Computed values

SnWO4 in Pnna, Si interstitial (Si_i) | r2SCAN, against HSE06's band edges | acceptor ionization energy: 1.61 eV | energy separation between the deepest defect level and the nearest band edge: 0.71 eV
HP3-SiS2, In incorporated on the Si sublattice (InSi) | r2SCAN, against HSE06's band edges | acceptor ionization energy: 0.97 eV | energy separation between the deepest defect level and the nearest band edge: 0.97 eV
La2MgO2Se2 in P-4m2, Sr incorporated on the La sublattice (SrLa) | r2SCAN, against HSE06's band edges | acceptor ionization energy: 0.51 eV | energy separation between the deepest defect level and the nearest band edge: 0.51 eV
Sr5Sb2O2 in Ima2, As incorporated on the O sublattice (AsO) | r2SCAN+rVV10, against HSE06's band edges | acceptor ionization energy: 0.57 eV | energy separation between the deepest defect level and the nearest band edge: 0.57 eV
ZnBe2SeS2 in Cmc21, P incorporated on the S sublattice (PS) | r2SCAN+rVV10, against HSE06's band edges | acceptor ionization energy: 1.01 eV | energy separation between the deepest defect level and the nearest band edge: 1.01 eV | peak position of the acceptor luminescence band: 2.68 eV | defect capture barrier Eb (classical): 4.45 eV
Ba3ScBi3 in Cmce, Ca on Sc's site | r2SCAN+rVV10, against HSE06's band edges | acceptor ionization energy: 0.12 eV | energy separation between the deepest defect level and the nearest band edge: 0.12 eV
SnS2 in Fd-3m, Co incorporated on the Sn sublattice (CoSn) | r2SCAN, against HSE06's band edges | acceptor ionization energy: 0.96 eV | energy separation between the deepest defect level and the nearest band edge: 0.96 eV
Ti3SnO8 in Immm, Pb incorporated on the Ti sublattice (PbTi) | r2SCAN, against HSE06's band edges | acceptor ionization energy: 2.76 eV | energy separation between the deepest defect level and the nearest band edge: 0.62 eV